Calculated properties

[BEEF-vdW] ordered Hf₀.₇₅Zr₀.₂₅C (I4/mmm): DOS within ~0.2 eV of E_F = 0.137 states/eV per atom
[r²SCAN+rVV10] lanthanum palladium antimonide LaPdSb (P6₃/mmc): solar absorptance at zero transmittance = 52 %, T_vis of a 10 nm film = 31 %, spectral width of the indefinite-permittivity range = 0.00 eV, mean interband ε″ (800–2500 nm) = 11
[DFT-r2SCAN] rocksalt VN, dilute vanadium-site Ba: enthalpy of solution at saturation = 7.35 eV, solute-induced volume change = 22.2 Å³ per solute atom
[r²SCAN+U] nickel palladium titanium oxide Ni₂PdTiO₆ (R3), temperature: 600 K: lattice contribution to the thermal conductivity along a within one grain of size 100 nm = 4.8 W/(m K), κ_L ∥ b (within one 100 nm grain) = 4.8 W/(m K), c-axis lattice thermal conductivity of a single 100 nm grain = 4.7 W/(m K)
[r²SCAN+rVV10] ordered Sr₀.₅Ca₀.₅InBr₃ (R3): mean Bader basin volume V_Bader of Sr = 19.4 Å^3, mean Bader basin volume V_Bader of Ca = 13.8 Å^3, mean Bader basin volume V_Bader of In = 34.7 Å^3, mean Bader basin volume V_Bader of Br = 42.4 Å^3
[DFT-r2SCAN] barium zinc tin selenide BaZnSnSe₄ (Fdd2): crystallographic density D_x = 4.93 g/cm³, ΔE vs. competing phases = -18 meV/atom, atomization energy per atom = 3.57 eV/atom; vs experiment: BaZnSnSe4 (orthorhombic): density 5.081 g/cm³ (calculated from X-ray cell)
[DFT-r2SCAN] CaHfSi2O7 (C2): hole mass m_h at 4 degrees from [10−1] = 2.5 m₀, m_h* along b = 4.5 m₀, hole mass m_h at 25 degrees from [101] = 5.2 m₀
[DFT-r2SCAN] V₄Au₂C₂N (P-3m1): ΔH_f = -0.6 eV/atom